Computed values

## KAlO2 [P-3m1]
r2SCAN results
lowest zone-center optical phonon frequency (negative if imaginary): 111.7 1/cm
average κ_L at 300 K: 17.53 W/(m·K)
lattice thermal conductivity perpendicular to the c axis at 300 K: 19.28 W/(m·K)
lattice thermal conductivity in the c direction at 300 K: 14.02 W/(m·K)
average lattice thermal conductivity of the isotopically pure crystal at 300 K: 17.66 W/(m·K)

## LuSbO4 [P2/c, monoclinic]
MACE-MPA-0 (machine-learned potential) results
lowest zone-center optical phonon frequency (negative if imaginary): 98.47 1/cm

## Ga2Sc [P6/mmm, hexagonal]
BEEF-vdW results
lowest zone-center optical phonon frequency (negative if imaginary): 40.32 1/cm

## Au2Mn [Immm, orthorhombic]
PBEsol results
lowest zone-center optical phonon frequency (negative if imaginary): 115.2 1/cm

## PNO2F6 [C2/m, monoclinic]
rVV10 results
lowest zone-center optical phonon frequency (negative if imaginary): 37.60 1/cm

## PdRhTi6 [Pm-3, cubic]
MACE-MPA-0 (machine-learned potential) results
lowest zone-center optical phonon frequency (negative if imaginary): 106.9 1/cm

## NbPt [Pmma], -0.8% uniaxial strain along [001]
HSE06 results
lowest zone-center optical phonon frequency (negative if imaginary): 78.76 1/cm

## Nb3TaTi2 [Cmmm, orthorhombic]
r2SCAN results
lowest zone-center optical phonon frequency (negative if imaginary): 71.93 1/cm

## HfGaGe [Imma]
PBEsol results
lowest zone-center optical phonon frequency (negative if imaginary): -78.43 1/cm

## AlPd2Nb [P4/mmm, tetragonal], under 2 GPa
HSE06 results
lowest zone-center optical phonon frequency (negative if imaginary): 116.8 1/cm

## Ga4PAsSb2 [Pmm2, orthorhombic]
LDA results
lowest zone-center optical phonon frequency (negative if imaginary): 54.91 1/cm

## Ag2Zn6B [Fm-3m, cubic]
PET-MAD-S 1.6 (machine-learned potential) results
lowest zone-center optical phonon frequency (negative if imaginary): 52.28 1/cm